* Ir4CuAuZn6 [No. 12]: r2SCAN cell volume (24 atoms) 328.4 Å³